- VWZr$_{2}$S$_{8}$ [Pmm2]: PBEsol+DMFT electronic heat capacity coefficient γ 50.16 mJ/(mol K²)
- In$_{3}$Ti$_{2}$ [P4/m]: PBEsol+DMFT electronic heat capacity coefficient γ 11.600 mJ/(mol K²)